Compound & Space group & Method & Remark & Result & experimental value \\
\hline
C₁₁H₈N₂ & No. 9 & HSE06 hybrid DFT & - & calculated least direct gap 3.66 eV; calculated band gap with spin-orbit coupling 3.44 eV & - \\
C14H16 & P-1 & HSE06 hybrid DFT & - & calculated least direct gap 5.44 eV; calculated band gap with spin-orbit coupling 5.38 eV & - \\
K₃Nd₃PaS₈ & No. 166 & HSE06 hybrid DFT & 4f levels left out & calculated least direct gap 1.66 eV & - \\
orthorhombic zinc germanium dinitride & - & HSEsol & - & calculated least direct gap 3.38 eV & band gap = 3.2 eV \\
Li6BeZrF12 & I41/amd & HSE06 hybrid DFT & - & calculated least direct gap 8.76 eV; calculated band gap with spin-orbit coupling 8.74 eV & - \\
La₂ZnO₄ & No. 139 & HSE06 hybrid DFT & - & calculated least direct gap 2.99 eV & - \\
C₆H₁₃Cl₂NO₂PtS & No. 2 & HSE06 hybrid DFT & - & calculated least direct gap 4.69 eV; calculated band gap with spin-orbit coupling 4.51 eV; calculated least direct gap with spin-orbit coupling 4.60 eV & - \\
NbMoBr₆Cl₄ & No. 1 & HSE06 hybrid DFT & - & calculated least direct gap 1.40 eV & - \\
Be₂TeSe & No. 31 & r2SCAN+rVV10 & - & calculated least direct gap 2.13 eV & - \\
KMn₂O(HPO₄)(PO₄) & No. 11 & HSE06 hybrid DFT & - & calculated least direct gap 2.44 eV & - \\
Ca₇(CN₂)₃F₈ & No. 166 & r2SCANh & - & calculated least direct gap 5.23 eV; energy above competing phases 10 meV/atom & - \\
BiTeO₄ & No. 5 & HSE06 hybrid DFT & - & calculated least direct gap 3.88 eV; calculated band gap with spin-orbit coupling 3.54 eV; calculated least direct gap with spin-orbit coupling 3.72 eV & - \\
Ba3ScZr2O8F & P4mm & HSE06 hybrid DFT & - & calculated least direct gap 4.55 eV; density 5.92 g/cm³; energy above competing phases 28 meV/atom & - \\
Ce(IO₃)₃ & No. 14 & r2SCAN meta-GGA & - & calculated least direct gap 0.87 eV; calculated band gap with spin-orbit coupling 0.78 eV & - \\
Cd₅Mn(OH)₂Cl₁₀ & No. 166 & HSE06+D3 & - & calculated least direct gap 2.05 eV; calculated band gap with spin-orbit coupling 1.95 eV; density 4.07 g/cm³; energy above competing phases 59 meV/atom & - \\
BaGdAuS₃ & No. 63 & r2SCAN meta-GGA & - & calculated least direct gap 2.14 eV; calculated band gap with spin-orbit coupling 1.95 eV & - \\